r²SCAN+U gives Cu2Fe3P6TeO24 (P1) a volume magnetization μ0M of 0.10 T. DFT (r2SCAN) gives orthorhombic Rb16Hg7NiF32(001) surface (Pmmm, #47) a surface energy σ of 0.21 J/m².